Computed values

compound	space group	functional	L*	a* value	color parameter b*	CIELAB chroma C*
BaRhInGe	P4/nmm	DFT (r2SCAN)	75	6	3	7
SrNiRhP2	I-4m2	DFT (r2SCAN)	67	8	5	9
AgAuSn	R-3m	DFT (r2SCAN)	80	5	2	5
CaMg3Ag4	P4/mmm	DFT (r2SCAN)	94	-1	2	2